| formula | space group | method | result |
|---|---|---|---|
| SnO₂ (tin(IV) oxide) | No. 154 | rev-vdW-DF2 | unit-cell volume (9 atoms) 150.5 Å³; volume per atom 16.73 Å³ |
| CsAgCl2 | Pa-3 | DFT-r2SCAN | cell volume V 609.4 Å³; number of atoms in the cell 16 |
| Pb2CdSnTe4 | R3m | PET-OMat-S (machine-learned potential) | cell volume V (hexagonal axes, Z = 3) 795.5 Å³; volume per atom 33.14 Å³ |
| K4PbCSe | R3m | PET-OMat-S+D3(BJ) (machine-learned potential) | unit cell volume (hexagonal axes, Z = 3) 772.3 Å³ |
| H2 O7 Pm4 Sr2 | No. 12 | DFT-r2SCAN | volume of the unit cell (30 atoms) 473.1 Å³ |
| Bi2 La1 Mg1 | No. 139 | DFT-HSE06 | conventional cell volume 482.3 Å³; number of formula units Z 4 |
| As1 Ga4 P3 | No. 115 | GFN1-xTB (tight binding) | cell volume 182.9 Å³; number of formula units Z 1; volume per atom 22.87 Å³ |
| Sc2TaNbO8 | P2 | DFT-PBEsol | unit cell volume 138.3 Å³; number of formula units Z 1 |